| Crystal | Space group | Case | Functional | Remark | Result |
|---|---|---|---|---|---|
| monoclinic I₆LiNa₂Tl₃ | C2/m | - | r2SCAN+rVV10 | - | V_zz(Na) 0.116 ×10²¹ V/m²; η_Q(Na) 0.46; abs(C_Q) for Na 0.292 MHz; highest ν_NQR(Na) 0.151 MHz; V_zz(Li) 0.016 ×10²¹ V/m²; η_Q(Li) 0.22 |
| orthorhombic BFeNb | Pnma | - | r2SCAN meta-GGA | - | Fermi-level density of states 0.27 per eV per atom |
| monoclinic CoO₆P₂ | C2/c | - | r2SCAN+U | - | energy above the hull (EAH) 0.0 meV per atom; crystal density 3.50 g/cm^3 |
| orthorhombic Pb₄SnTe₅ | Immm | - | DFT (PBEsol) | doubtful | m_h* (harmonic average over directions) 0.077 mₑ |
| rhombohedral Li₂Na₂P₂Sr | R-3m | - | r2SCAN meta-GGA | - | a-axis length 4.443 Å; lattice parameter c 25.53 Å; crystal density 2.390 g/cm^3; nearest-neighbor distance averaged over all atoms 2.764 Å |
| tetragonal CrF₄Pb | I4/mcm | - | HSE06 hybrid DFT | - | maximum absolute site-projected moment within Cr spheres 3.08 μ_B |
| tetragonal Al₄Ir₃La₂Pt | P-4m2 | (001) face, Al termination above IrPt and, on the other side, La termination above Ir | r2SCAN meta-GGA | - | γ_avg 1.43 J/m^2; mean surface stress (f_xx + f_yy)/2 (tension positive) 2.0 N/m |
| Sr3Ir4Sn4 | I-43m | - | r2SCAN meta-GGA | - | N(E_F) including spin-orbit coupling 0.65 per eV per atom |
| hexagonal AlC₂Hf₄Sn | P-6m2 | - | r2SCAN meta-GGA | - | L* 73; color coordinate a* 4; b* 1; chroma in the CIE L*a*b* colour space 4 |
| orthorhombic Ag₆BaO₄ | Pnna | - | r2SCAN meta-GGA | - | per-atom electron population of the occupied Ag(4d) states 9.7; occupied Ag 4d band center relative to the valence band maximum -3.31 eV; per-atom electron population of the occupied Ba(5p) states 5.9; occupied Ba 5p band center relative to the valence band maximum -11.33 eV; per-atom electron population of the occupied O(2p) states 5.1; occupied O 2p band center relative to the valence band maximum -3.08 eV |
| tetragonal BiNiO₆Sb | P4₂nm | - | r2SCAN+U | - | ⟨μ_spin(Ni)⟩ including induced moments 2 μ_B |
| monoclinic FP₂Sr₃ | C2/c | - | r2SCAN + SOC | - | r2SCAN E_g w/ SOC 1.63 eV |